Calculated properties

Task: estimate the r2SCAN+U result for MnVAsO6 (P-31c, trigonal).
Answer: unit cell volume (18 atoms) 188.8 Å³

Task: estimate the EAM (force field) result for WAu (Pm-3m, cubic).
Answer: unit cell volume 33.92 Å³ and number of formula units Z 1

Task: estimate the HSE06 hybrid DFT result for Y3ScGe8 (C222, orthorhombic).
Answer: unit cell volume 508.9 Å³ and number of formula units Z 2

Q: What does r2SCAN meta-GGA give for SrAgIn (Imm2)?
A: The unit cell volume (12 atoms) is 330.6 Å³ and the volume per atom is 27.55 Å³.

Q: What does DFT (PBEsol) give for AlB2-type zirconium diboride?
A: The unit cell volume (Z = 1) is 30.27 Å³ and the volume per atom is 10.09 Å³.

Task: estimate the PET-OMAD-S (machine-learned potential) result for BiCuSeO (P4/nmm, tetragonal).
Answer: unit cell volume (8 atoms) 135.0 Å³

Q: What does Stillinger-Weber (force field) give for Cd3Hg2Se5 (Imm2, orthorhombic)?
A: The unit cell volume is 557.3 Å³ and the number of atoms in the cell is 20.

Task: estimate the r2SCAN meta-GGA result for ZnGa2S4 (P-42m).
Answer: unit cell volume 145.0 Å³, number of formula units Z 1 and volume per atom 20.71 Å³

Task: estimate the r2SCAN meta-GGA result for YTiInAl (P4mm, tetragonal) (remark: not the ground state).
Answer: unit cell volume 85.59 Å³ and number of atoms in the cell 4

Task: estimate the r2SCAN meta-GGA result for KV3O7 (Pmmn, orthorhombic).
Answer: unit cell volume 319.9 Å³ and number of formula units Z 2

Q: What does DFT (PBEsol) give for Zr2PdGa (P4/mmm, tetragonal)?
A: The unit cell volume is 71.30 Å³ and the number of atoms in the cell is 4.

Task: estimate the PET-OMat-S (machine-learned potential) result for Hf8NiAu3 (P4/mmm, tetragonal).
Answer: unit cell volume (12 atoms) 238.8 Å³

Q: What does r2SCAN meta-GGA give for Pa2O4S (R-3m, rhombohedral)?
A: The unit cell volume (hexagonal axes) is 288.1 Å³, the number of atoms in the cell is 21 and the volume per atom is 13.72 Å³.

Q: What does r2SCAN meta-GGA give for Pt8Sn (I4/mmm, tetragonal)?
A: The unit cell volume (18 atoms) is 282.4 Å³.

Q: What does r2SCAN+SOC give for SnAl (P63/mmc, hexagonal)?
A: The unit cell volume is 115.0 Å³, the number of formula units Z is 2 and the volume per atom is 28.75 Å³.

Q: What does rev-vdW-DF2 give for ScTlSe2 (R-3m, rhombohedral)?
A: The unit cell volume (hexagonal axes, Z = 3) is 309.5 Å³.

Task: estimate the DFT (PBEsol) result for Ca2TiSnO6 (Amm2, orthorhombic).
Answer: unit cell volume 249.2 Å³ and number of atoms in the cell 20

Task: estimate the r2SCAN+rVV10 result for BaPb(CO3)2 (Pm, monoclinic).
Answer: unit cell volume 136.0 Å³ and number of atoms in the cell 10

Task: estimate the r2SCAN+U result for CuAm2(SO4)2(TeO3)2 (P-1, triclinic).
Answer: unit cell volume 295.7 Å³, number of formula units Z 1 and volume per atom 14.08 Å³

Q: What does DFT (PBEsol) give for La2PtAu (Pmc21, orthorhombic)?
A: The unit cell volume is 202.5 Å³ and the number of formula units Z is 2.

Task: estimate the r2SCAN meta-GGA result for Ca3CuH8 (P4/mmm, tetragonal).
Answer: unit cell volume (12 atoms) 123.5 Å³ and volume per atom 10.29 Å³

Q: What does r2SCAN+rVV10 give for LiCu2PSe4 (Pmn21, orthorhombic)?
A: The unit cell volume (Z = 2) is 334.9 Å³ and the volume per atom is 20.93 Å³.

Q: What does r2SCANh give for Sr8Hf7ZrN16 (C2/m)?
A: The unit cell volume is 912.6 Å³ and the number of formula units Z is 2.

Task: estimate the vdW-DF3-opt2 result for Bi12TiO20 (I23, cubic).
Answer: unit cell volume (Z = 2) 1059 Å³